{"compound": "γ-Co2SiO4", "system": "at 600 K", "method": "r²SCAN+U", "median free path (heat carriers) [nm]": 29, "median speed (heat carriers) [km/s]": 4.0, "median lifetime (heat carriers) [ps]": 6.1}
{"compound": "Zn3P2S8", "space_group": "P-4n2", "system": "at 600 K", "method": "r²SCAN", "median free path (heat carriers) [nm]": 40, "median speed (heat carriers) [km/s]": 2.8, "median lifetime (heat carriers) [ps]": 12}
{"compound": "Zn2TaN3", "space_group": "Cmc21", "system": "at 300 K", "method": "r²SCAN", "median free path (heat carriers) [nm]": 120, "median speed (heat carriers) [km/s]": 2.6, "median lifetime (heat carriers) [ps]": 41}
{"compound": "RbPSeS2", "space_group": "Immm", "system": "at 300 K", "method": "r²SCAN+rVV10", "median free path (heat carriers) [nm]": 6.8, "median speed (heat carriers) [km/s]": 1.9, "median lifetime (heat carriers) [ps]": 3.5}
{"compound": "Tb2Ti2O5S2", "space_group": "I4/mmm", "system": "at 600 K", "method": "r²SCAN", "median free path (heat carriers) [nm]": 14, "median speed (heat carriers) [km/s]": 3.1, "median lifetime (heat carriers) [ps]": 4.2}
{"compound": "NaBaBi", "space_group": "P-62m", "system": "at 600 K", "method": "r²SCAN+rVV10", "median free path (heat carriers) [nm]": 12, "median speed (heat carriers) [km/s]": 1.5, "median lifetime (heat carriers) [ps]": 8.6}
{"compound": "SrAl2Te4", "space_group": "P4/nbm", "system": "at 300 K", "method": "r²SCAN+rVV10", "median free path (heat carriers) [nm]": 24, "median speed (heat carriers) [km/s]": 1.8, "median lifetime (heat carriers) [ps]": 14}
{"compound": "Pb2NdAl3O8", "space_group": "Pn-3m", "system": "at 300 K", "method": "r²SCAN", "median free path (heat carriers) [nm]": 2.6, "median speed (heat carriers) [km/s]": 1.6, "median lifetime (heat carriers) [ps]": 2.2}
{"compound": "AgScSnS4", "space_group": "Imma", "system": "at 300 K", "method": "r²SCAN", "median free path (heat carriers) [nm]": 53, "median speed (heat carriers) [km/s]": 2.1, "median lifetime (heat carriers) [ps]": 18}
{"compound": "SrCrF4", "space_group": "I4/mcm", "system": "at 600 K", "method": "r²SCAN+U", "median free path (heat carriers) [nm]": 14, "median speed (heat carriers) [km/s]": 2.6, "median lifetime (heat carriers) [ps]": 5.1}
{"compound": "marcasite-type OsTe2", "system": "at 300 K", "method": "r²SCAN", "median free path (heat carriers) [nm]": 85, "median speed (heat carriers) [km/s]": 2.4, "median lifetime (heat carriers) [ps]": 37}
{"compound": "CoSF", "space_group": "P2/m", "system": "at 300 K", "method": "r²SCAN", "median free path (heat carriers) [nm]": 17, "median speed (heat carriers) [km/s]": 3.2, "median lifetime (heat carriers) [ps]": 5.8}